{"formula": "ZrSnTe", "sg": "#129", "xc": "r2SCAN", "cell volume [Å³]": 147.5, "number of formula units Z": 2}
{"formula": "HfCd3", "sg": "#139", "xc": "MACE-MPA-0 (machine-learned potential)", "cell volume (Z = 4) [Å³]": 339.5}
{"formula": "LiTiCo6C2", "sg": "#123", "xc": "MACE-MPA-0 (machine-learned potential)", "cell volume (10 atoms) [Å³]": 104.5}
{"formula": "K3NaHfTe4", "sg": "Pnma", "xc": "r2SCAN+rVV10", "cell volume [Å³]": 1382, "number of atoms in the cell": 36}